Computed values

orthorhombic Ti$_{2}$TaOs$_{3}$Si$_{3}$ (space group Ima2) was studied in GGA-PBE, where its volume equals 14.6 Å^3/atom.
Within r²SCAN+D4, rhombohedral Lu$_{2}$CI$_{2}$ (space group R$\bar{3}$m) is found to have a minimum splitting between the top two valence bands near the VBM of 0.00 eV, an effective hole mass m$_{h}$* along the direction of smallest mass of 0.43 m_e, an effective hole mass m$_{h}$* along the direction of largest mass of 4.96 m_e, a splitting between the top two valence bands at the VBM of 0.00 eV and an electron effective mass averaged in the layer plane of 0.33 m_e.